NbSb3O8 [P1]
functional: HSE06 hybrid DFT
mean atomic volume: 13.3 Å^3/atom

Mo₃CrC₂N₂ [P3m1, No. 156]
functional: r2SCAN meta-GGA
mean atomic volume: 9.7 Å^3/atom